First-principles data

## h-Fe3O4 (Cmcm, No. 63)
r2SCAN+U, by a search for non-collinear orders results
M_tot (noncollinear): 0.00 μB per formula unit